DFT results

compound  space group  functional  result
ZnIn2Se2S2  #1  r²SCAN+rVV10 and r²SCAN  dimensionless Fröhlich coupling strength for electrons 0.510; electron polaron binding energy 16 meV; e⁻ polaron eff. mass 0.19 mₑ; hole Fröhlich coupling constant 1.01; E_bind of the hole polaron 31 meV; average energy of the polar longitudinal-optic modes 30 meV
sodium thioantimonite  #198  r2SCAN  dimensionless Fröhlich coupling strength for electrons 3.52; electron polaron binding energy 106 meV; e⁻ polaron eff. mass 3.9 mₑ; average energy of the polar longitudinal-optic modes 29 meV